Computed values

With r2SCAN, we obtain for Sr2PdAl4Si3 (P-4m2, No. 115) an E above hull of 95 meV per atom, a cohesive energy per atom of 4.02 eV/atom, a DOS at the Fermi level of 0.22 per eV per atom, a Sommerfeld constant without mass enhancement of 5.1 mJ/(mol K²) and a density of 3.92 g/cm³.
With PBEsol+DMFT, we obtain for a (111) film of CoPt3 (~11 Å thick, outermost Co replaced by Ti) a γ_el of 40.28 mJ/(mol K²).
Calculations on Ag2CuFeO4 (P2/m, No. 10) with r2SCAN+U yield a C_V at 50 K of 32.8 J/(mol K), a C_V at 100 K of 73.6 J/(mol K), a C_V at 200 K of 132.0 J/(mol K), a C_V at 298 K of 161.6 J/(mol K), a C_V at 600 K of 188.0 J/(mol K) and a C_V at 1000 K of 195.2 J/(mol K).
With PET-OMAD-S (machine-learned potential), we obtain for Ga2Te5 (digallium pentatelluride) (I4/m, No. 87) a direction-averaged CLTE at 300 K of 14.42 ppm/K, a basal-plane linear expansion coefficient α_⊥ at 300 K of 23.29 ppm/K, an α_c at 300 K of -3.324 ppm/K, a heat-capacity-weighted average of the mode Grüneisen parameters at 300 K of 0.725, a heat capacity at 300 K under constant pressure of 170.87 J/(mol K) and an entropy (298.15 K) of 304.64 J/(mol K).
Calculations on La7Rh2Te2 (Cm, No. 8) with r2SCAN yield an E above hull of 53 meV per atom, a cohesive energy per atom of 4.86 eV/atom, a DOS at the Fermi level of 0.66 per eV per atom, a Sommerfeld constant without mass enhancement of 17.3 mJ/(mol K²), a density of 6.82 g/cm³ and a SOC-corrected formation energy of -0.958 eV/atom.
With r2SCAN, we obtain for Sc3Pd4Ga (P4/mmm) an E above hull of 50 meV per atom, a cohesive energy per atom of 4.77 eV/atom, a DOS at the Fermi level of 0.54 per eV per atom, a Sommerfeld constant without mass enhancement of 10.16 mJ/(mol K²) and a density of 7.73 g/cm³.
With r2SCAN, we obtain for La6CoRh2Pt (R3, No. 146) an E above hull of 81 meV per atom, a cohesive energy per atom of 5.05 eV/atom, a DOS at the Fermi level of 0.71 per eV per atom, a Sommerfeld constant without mass enhancement of 16.7 mJ/(mol K²), a density of 7.33 g/cm³ and a SOC-corrected formation energy of -0.554 eV/atom.
Calculations on Y3Ni2Zn3 (P-62m, No. 189) with PBEsol+DMFT yield a γ_el of 12.152 mJ/(mol K²).
With PBEsol+DMFT, we obtain for BaNi3 (R-3m, No. 166) a γ_el of 27.944 mJ/(mol K²).
Calculations on SrSi2 (strontium disilicide) (P-3m1, No. 164) with PBEsol yield a direction-averaged CLTE at 300 K of 11.43 ppm/K, a heat-capacity-weighted average of the mode Grüneisen parameters at 300 K of 1.135, a heat capacity at 300 K under constant pressure of 68.70 J/(mol K) and an entropy (298.15 K) of 87.33 J/(mol K).
Calculations on HfVSe2Te2 (P2/m) (on the lattice of HfZrSe2Te2) with PBEsol+DMFT yield a γ_el of 57.972 mJ/(mol K²).
With r2SCAN, we obtain for Cr3P (Pm-3n, No. 223) an E above hull of 128 meV per atom, a cohesive energy per atom of 3.64 eV/atom, a DOS at the Fermi level of 0.65 per eV per atom, a Sommerfeld constant without mass enhancement of 6.12 mJ/(mol K²) and a density of 7.16 g/cm³. Experimentally, Cr3P (I-4) has a density of 6.51 g/cm³ (X-ray).